compound & space group & system & functional & remark & calculated band gap [eV] \\
\hline
rhombohedral Li$_4$Cu$_3$FeO$_8$ & No. 166 & - & DFT-HSE06 & - & 2.08 \\
orthorhombic Ge$_2$N$_2$O & No. 36 & -2% strain applied along the [010] axis & DFT-HSE06 & - & 4.43 \\
rhombohedral Au$_2$GeTe & No. 166 & - & DFT-r2SCAN & - & 0.00 \\
monoclinic PdAg$_2$Sn$_4$ & No. 12 & - & r2SCAN+rVV10 & - & 0.00 \\
hexagonal CaZrNi$_2$As$_2$ & No. 194 & - & r2SCAN+rVV10 & - & 0.00 \\
rhombohedral LiPmSe$_2$ & No. 166 & - & DFT-HSE06 & 4f levels left out & 2.15 \\
half-Heusler LiMgSb & - & in the LiMgBi lattice & DFT (LDA) & - & 1.17 \\
CsRbTiF6 & P312 & - & DFT-HSE06 & - & 7.23 \\